First-principles data

Sm2SiO4Se (Pbcm), at 300 K by r2SCAN -> κ_lat 2.7 W m-1 K-1, monoisotopic lattice thermal conductivity 2.8 W m-1 K-1, lattice thermal conductivity at a grain size of 100 nm 2.1 W m-1 K-1, phononic thermal diffusivity 1.3 mm²/s, C_V per unit volume 2.11 MJ/(m³ K), heat-capacity-weighted mean anharmonic linewidth relative to frequency (%) 1.6
rhombohedral RbNdS2 (R-3m), T = 600 K by r²SCAN+rVV10 -> κ_lat 1.8 W m-1 K-1, monoisotopic lattice thermal conductivity 1.8 W m-1 K-1, lattice thermal conductivity at a grain size of 100 nm 1.5 W m-1 K-1, phononic thermal diffusivity 1.3 mm²/s, C_V per unit volume 1.41 MJ/(m³ K), heat-capacity-weighted mean anharmonic linewidth relative to frequency (%) 4.2
monoclinic Ag2CuF6 (P21/c), T = 300 K by r2SCAN -> κ_lat (a axis) 1.8 W m-1 K-1, κ_ph ∥ b 1.7 W m-1 K-1, κ_L along c 1.7 W m-1 K-1
hexagonal YZn3N3 (P63/mmc), T = 600 K by r2SCAN -> κ_lat 3.2 W m-1 K-1, monoisotopic lattice thermal conductivity 3.3 W m-1 K-1, lattice thermal conductivity at a grain size of 100 nm 2.8 W m-1 K-1, phononic thermal diffusivity 1.0 mm²/s, C_V per unit volume 3.18 MJ/(m³ K), heat-capacity-weighted mean anharmonic linewidth relative to frequency (%) 6.0
trigonal LaCrIrO6 (P-31c), T = 300 K by r²SCAN+U -> κ_lat 4.5 W m-1 K-1, monoisotopic lattice thermal conductivity 4.5 W m-1 K-1, lattice thermal conductivity at a grain size of 100 nm 3.5 W m-1 K-1, phononic thermal diffusivity 1.9 mm²/s, C_V per unit volume 2.42 MJ/(m³ K), heat-capacity-weighted mean anharmonic linewidth relative to frequency (%) 1.4
monoclinic Na4CuAuAs2 (C2/m), T = 300 K by r2SCAN -> κ_lat 1.5 W m-1 K-1, monoisotopic lattice thermal conductivity 1.5 W m-1 K-1, lattice thermal conductivity at a grain size of 100 nm 1.2 W m-1 K-1, phononic thermal diffusivity 0.80 mm²/s, C_V per unit volume 1.86 MJ/(m³ K), heat-capacity-weighted mean anharmonic linewidth relative to frequency (%) 3.3
Hf5Ge4 (Pnma), at 600 K by r2SCAN (remark: metallic, and in good metals electrons carry most of the heat; the lattice part leaves out scattering by electrons, so may be too high) -> κ_lat 1.8 W m-1 K-1, monoisotopic lattice thermal conductivity 1.8 W m-1 K-1, lattice thermal conductivity at a grain size of 100 nm 1.4 W m-1 K-1, phononic thermal diffusivity 0.81 mm²/s, C_V per unit volume 2.20 MJ/(m³ K), heat-capacity-weighted mean anharmonic linewidth relative to frequency (%) 1.7
Sr2FePdO6 (R-3), at 300 K by r²SCAN+U (remark: These force constants put the top of the spectrum at 605 cm⁻¹, where frozen waves give 657, so the fit is doubtful; metallic, and in good metals electrons carry most of the heat; the lattice part leaves out scattering by electrons, so may be too high) -> κ_lat 1.6 W m-1 K-1, monoisotopic lattice thermal conductivity 1.6 W m-1 K-1, lattice thermal conductivity at a grain size of 100 nm 1.5 W m-1 K-1, phononic thermal diffusivity 0.55 mm²/s, C_V per unit volume 2.88 MJ/(m³ K), heat-capacity-weighted mean anharmonic linewidth relative to frequency (%) 6.6
tetragonal Al2CrS4 (I-4), T = 600 K by r2SCAN -> κ_lat (a axis) 3.1 W m-1 K-1, κ_ph ∥ b 3.1 W m-1 K-1, κ_L along c 3.0 W m-1 K-1
HfZrRh2Sb2 (R3m), at 300 K by r2SCAN -> κ_lat 14 W m-1 K-1, monoisotopic lattice thermal conductivity 14 W m-1 K-1, lattice thermal conductivity at a grain size of 100 nm 8.2 W m-1 K-1, phononic thermal diffusivity 7.3 mm²/s, C_V per unit volume 1.91 MJ/(m³ K), heat-capacity-weighted mean anharmonic linewidth relative to frequency (%) 0.37
triclinic CuSnF6 (P-1), T = 300 K by r2SCAN -> κ_lat 4.1 W m-1 K-1, monoisotopic lattice thermal conductivity 4.2 W m-1 K-1, lattice thermal conductivity at a grain size of 100 nm 3.4 W m-1 K-1, phononic thermal diffusivity 1.6 mm²/s, C_V per unit volume 2.64 MJ/(m³ K), heat-capacity-weighted mean anharmonic linewidth relative to frequency (%) 3.7
rhombohedral Ba2YbBiO6 (R-3), T = 300 K by r2SCAN -> κ_lat (a axis) 2.1 W m-1 K-1, κ_ph ∥ b 2.1 W m-1 K-1, κ_L along c 2.3 W m-1 K-1
rhombohedral SnP2Se6 (R3), T = 600 K by r²SCAN+rVV10 -> κ_lat 1.1 W m-1 K-1, monoisotopic lattice thermal conductivity 1.1 W m-1 K-1, lattice thermal conductivity at a grain size of 100 nm 0.87 W m-1 K-1, phononic thermal diffusivity 0.71 mm²/s, C_V per unit volume 1.55 MJ/(m³ K), heat-capacity-weighted mean anharmonic linewidth relative to frequency (%) 3.7
rhombohedral SrNi3(CO3)4 (R32), T = 600 K by r²SCAN+U -> κ_lat 1.5 W m-1 K-1, monoisotopic lattice thermal conductivity 1.5 W m-1 K-1, lattice thermal conductivity at a grain size of 100 nm 1.5 W m-1 K-1, phononic thermal diffusivity 0.46 mm²/s, C_V per unit volume 3.33 MJ/(m³ K), heat-capacity-weighted mean anharmonic linewidth relative to frequency (%) 5.8
monoclinic SmB3O6 (C2/c), T = 300 K by r2SCAN -> κ_lat (a axis) 6.1 W m-1 K-1, κ_ph ∥ b 2.7 W m-1 K-1, κ_L along c 3.4 W m-1 K-1
orthorhombic La3Ni2O7 (Cmcm), T = 300 K by r²SCAN+U -> κ_lat 2.0 W m-1 K-1, monoisotopic lattice thermal conductivity 2.0 W m-1 K-1, lattice thermal conductivity at a grain size of 100 nm 1.9 W m-1 K-1, phononic thermal diffusivity 0.74 mm²/s, C_V per unit volume 2.76 MJ/(m³ K), heat-capacity-weighted mean anharmonic linewidth relative to frequency (%) 5.8